First-principles data

* chalcopyrite ZGP: MACE-MPA-0 (machine-learned potential) cell volume 329.2 Å³, number of formula units Z 4
* Ge$_2$SSe (Pmn2$_1$, orthorhombic): r2SCAN+rVV10 cell volume (8 atoms) 178.7 Å³
* PbNbS$_2$ (P3m1, trigonal): r2SCAN cell volume (Z = 5) 444.4 Å³
* Ag$_3$CdNiSe$_4$ (P$\bar{4}$3m, cubic): PBE cell volume (Z = 1) 228.6 Å³, volume per atom 25.40 Å³
* K2Si2O5 (Cc): LDA cell volume 1576 Å³, number of atoms in the cell 108
* face-centered cubic elemental silver: EAM (force field) cell volume (4 atoms) 68.40 Å³
* Zr$_4$Pd$_4$Li$_3$Ag (Imm2, orthorhombic): r2SCAN cell volume (Z = 2) 417.5 Å³
* ScRu2In (Fm-3m): LDA cell volume 250.2 Å³, number of formula units Z 4
* Li$_3$ScO$_3$ (P1, triclinic): r2SCAN+rVV10 cell volume (Z = 2) 129.8 Å³
* CmPS (Pnma, orthorhombic): r2SCAN+rVV10 cell volume 244.7 Å³, number of atoms in the cell 12, volume per atom 20.39 Å³
* LiMnF$_3$ (Pccn, orthorhombic): PBE cell volume (Z = 8) 473.5 Å³
* rock-salt TiN (Fm-3m): r2SCAN cell volume (Z = 4) 75.82 Å³, volume per atom 9.477 Å³
* Hf$_2$Nb$_4$C$_3$ (C2/m, monoclinic): mBEEF cell volume 259.9 Å³, number of formula units Z 2
* La$_3$YSb$_4$ (Cmmm, orthorhombic): MACE-MPA-0 (machine-learned potential) cell volume (Z = 2) 542.9 Å³, volume per atom 33.93 Å³
* zinc cyanamide (ZnCN$_2$) (I$\bar{4}$m2, tetragonal): HSE06 cell volume 106.5 Å³, number of formula units Z 2
* ZrNbNO$_3$ (P2$_1$, monoclinic): HSE06 cell volume (Z = 2) 134.4 Å³, volume per atom 11.20 Å³